Calculations on RuNi3 (Pmmn) with PBEsol yield a volume of the unit cell of 88.90 Å³, a number of atoms in the cell of 8 and a volume per atom of 11.11 Å³.